Calculated properties

Q: What does ensemble Monte Carlo (on r²SCAN's valleys corrected by HSE06) give for Li3Mg2ZnAs3 (Imm2, #44) (bands: hse06, direction: fastest, kelvin: 300, field: 100, length: 50)?
A: The mean velocity of electrons over their first 50 nm at 100 kV/cm is 1.26 10⁷ cm/s and the electron mobility along the field by Monte Carlo is 240 cm²/(V s).